Compound; Symmetry; Method; Remark; Result
Zr2PS2; R-3m; rVV10; -; unit cell volume (hexagonal axes, 15 atoms) 320.0 Å³
Hf-Ti-Zn compound HfTiZn; #129; HSE06; doubtful: it relaxed to a cell whose proportions differ from the given one's by over 8%; "unit cell volume (Z = 2) 110.2 Å³; volume per atom 18.37 Å³"
Ca-Pt-Au compound Ca2PtAu3; #166; r²SCAN-L; -; "unit cell volume (hexagonal axes) 375.6 Å³; number of formula units Z 3"
tin silicide Sn2Si; #156; PET-OMat-S (machine-learned potential); -; unit cell volume (6 atoms) 184.8 Å³
Al5As2Sb3; #44; PET-OMAD-S (machine-learned potential); -; "unit cell volume 529.3 Å³; number of atoms in the cell 20"
tin oxide SnO2; #227; PBE; -; "unit cell volume (24 atoms) 731.4 Å³; volume per atom 30.47 Å³"
orthorhombic PtSi; #62; rVV10; -; unit cell volume (Z = 4) 127.3 Å³
SiGe; Imm2; LC-ωPBE; -; "unit cell volume 327.8 Å³; number of formula units Z 8"
V-W-Ti compound V2WTi; #225; SevenNet-0 (machine-learned potential); -; "unit cell volume 237.3 Å³; number of atoms in the cell 16; volume per atom 14.83 Å³"
francium zinc fluoride Fr2ZnF4; #139; r²SCAN; -; unit cell volume (Z = 2) 279.4 Å³
ScGaAl6N8; Pm; PET-OMAD-S (machine-learned potential); -; "unit cell volume (16 atoms) 176.3 Å³; volume per atom 11.02 Å³"
Ti-V-Cr compound TiV2Cr; #71; r²SCAN; -; "unit cell volume 112.8 Å³; number of atoms in the cell 8; volume per atom 14.10 Å³"
ReCl3; P21/m; r²SCAN+rVV10; -; "unit cell volume (Z = 6) 604.3 Å³; volume per atom 25.18 Å³"
titanium gallium silicide Ti4GaSi; #97; r²SCAN; -; "unit cell volume 191.3 Å³; number of atoms in the cell 12"
K4NiPdSe4; C2/m; HSE06; -; "unit cell volume 533.9 Å³; number of formula units Z 2"
Mg3Be2CdTe6; Cm; PBEsol; -; "unit cell volume 702.4 Å³; number of formula units Z 2"
Lu-Pt-Al compound Lu3Pt5Al6; #166; r²SCAN; -; "unit cell volume (hexagonal axes) 790.9 Å³; number of atoms in the cell 42"
In2GaAl3P6; P31m; HSE06; -; unit cell volume (Z = 1) 265.1 Å³
FeB-type LaSi; #62; AM05; -; "unit cell volume 197.9 Å³; number of atoms in the cell 8"
CoC2N2S2; #2; r²SCAN+rVV10; -; "unit cell volume 106.1 Å³; number of formula units Z 1; volume per atom 15.15 Å³"
Si3Sb4; #173; PBEsol; -; unit cell volume (Z = 2) 440.1 Å³
GaBAsSb; #24; r²SCAN; -; "unit cell volume 324.0 Å³; number of atoms in the cell 16"
KGeNbO5; #62; r²SCAN+rVV10; -; "unit cell volume 430.1 Å³; number of formula units Z 4"
Au-Cu-Al compound Au2CuAl; #119; r²SCAN+rVV10; -; "unit cell volume (Z = 2) 120.1 Å³; volume per atom 15.01 Å³"
cesium chromium oxide Cs2CrO4; #62; optB88-vdW; -; "unit cell volume 588.8 Å³; number of formula units Z 4"
strontium silver zinc phosphide Sr3Ag2Zn2P4; #164; AM05; -; "unit cell volume 238.3 Å³; number of formula units Z 1"
As; Pm-3m; r²SCAN+D3(BJ); -; unit cell volume (1 atom) 19.43 Å³
lithium bismuth oxide LiBiO3; #148; r²SCAN; -; unit cell volume (hexagonal axes, Z = 6) 373.2 Å³
Si3GeO8; #143; PBE; -; "unit cell volume 200.5 Å³; number of atoms in the cell 12"
lanthanum niobium oxide LaNbO3; #29; r²SCAN; -; "unit cell volume (20 atoms) 283.6 Å³; volume per atom 14.18 Å³"
InGa3AlAs2Sb3; Cm; HSE06; -; "unit cell volume 549.7 Å³; number of atoms in the cell 20"
half-Heusler ScAuSn; F-43m; r²SCANh; -; "unit cell volume 268.3 Å³; number of formula units Z 4; volume per atom 22.36 Å³"